Task: estimate the r²SCAN with HSE06 band edges result for O on As's site in ZnAs2 (P21/c) (site 4e at 0.07 0.74 0.89).
Answer: charge-state transition level (+/0) referenced to the VBM 0.04 eV, charge-state transition level (+/0) under the CBM 0.88 eV, charge-state transition level (0/-) referenced to the VBM 0.35 eV and charge-state transition level (0/-) under the CBM 0.56 eV

Task: estimate the r²SCAN+rVV10 and r²SCAN result for Ga2TeSeS (Cc).
Answer: stiffness matrix element C46 -2.5 GPa

Q: What does r²SCAN give for BaLaPb6 (P4/mmm, #123)?
A: The ΔEf is -0.51 eV atom⁻¹.

Q: What does r²SCAN give for HfAu5 (C2/m, #12)?
A: The cell volume per atom is 18.1 Å3/atom.

Q: What does r²SCAN give for Ba6Sr8Ir (R-3, #148)?
A: The quadrupole asymmetry parameter for barium is 0.80.

Q: What does r²SCAN give for ZnIn9Bi2 (P4/mmm)?
A: The ρ is 7.83 g/cm³.

Q: What does r²SCAN shifted to the HSE06 gap give for Mg3WO6 (P2_1/c, #14)?
A: The direct absorption onset at α = 1 μm⁻¹ is 4.71 eV, the theoretical onset–gap separation (E_onset − E_gap) is 0.05 eV, the direct absorption onset at α = 10 μm⁻¹ is 4.94 eV, the direct contribution to the absorption coefficient at 589 nm is 0.00 per μm and the ideal solar cell efficiency η (thickness L = 0.5 μm, direct absorption) is 0.0 %.

Task: estimate the r²SCAN result for Zr5Pb3 (P63/mcm).
Answer: free-carrier plasma frequency 2.43 eV, rms electron group velocity at EF 3.16 ×10⁵ m/s, figure of merit ρ0λ 29.0 ×10⁻¹⁶ Ω m², ωp,min 2.00 eV, maximum plasma frequency 3.12 eV and electrical resistivity times electron mean free path (ρ·λ) for transport along the best axis 19.4 ×10⁻¹⁶ Ω m²

Task: estimate the HSE result for a Cl atom occupying a Se lattice site in Ba2P2Se6 (barium hexaselenodiphosphate(IV)) (P2_1/c, #14) (site 4e at 0.15 0.2 0.96) (remark: further charges may be stable).
Answer: charge-state transition level (+/-) referenced to the VBM 1.47 eV and charge-state transition level (+/-) under the CBM 1.66 eV

Q: What does r²SCAN with HSE06 band edges give for Sr on Sc's site in Sr2ScGaS5 (Cmc21) (in the growth that favours it most) (remark: further charges may be stable)?
A: The defect formation energy at the valence band maximum (q = +1) is 1.91 eV, the defect formation energy at the valence band maximum (q = 0) is 1.69 eV and the defect formation energy at the valence band maximum (q = -1) is 2.24 eV.

Q: What does r²SCAN+rVV10 give for HfSnSe4 (C2/m, #12) (at 300 K)?
A: The cubic anharmonic force as a percentage of the harmonic force at classical thermal displacements is 19, the percentage contribution of four-phonon processes to the scattering of heat-carrying phonons is 11 and the coherences' conductivity κC as a percentage of total lattice thermal conductivity is 4.

Task: estimate the r²SCAN+D3(BJ) result for a 2D form of Ni5AlSe2 (I4/mmm, #139) (2 layers).
Answer: cleavage energy 0.55 J m-2